At the r2SCAN level, MnP-type PdSi (Pnma) (-2.4% uniaxial strain along [001]) shows a longest Pd–neighbour distance in the first coordination sphere of 2.884 Å and a mean transverse strain ε_trans of 1.014 %.